Reported measurements

Researchers measured CoFe2O4 (spinel, Fd-3m, 56 atoms per cell, 298 K) and found that its unit cell volume is 588.5 Å³, or 10.51 Å³ per atom.